Computed values

MACE-MPA-0 (machine-learned potential) run on Ni7Ga3 (C2/m) finished: bulk elastic modulus = 170 GPa
r2SCAN run on CdPtF6 (R-3, rhombohedral) finished: bulk elastic modulus = 33 GPa
r2SCAN run on Mg2B (P-3m1, trigonal) finished: bulk elastic modulus = 69 GPa
r2SCAN run on MgIrB (P6222) finished: bulk elastic modulus = 193 GPa